r²SCAN gives AlInAg₂ in C2/m a DOS at the Fermi level of 0.31 per eV per atom.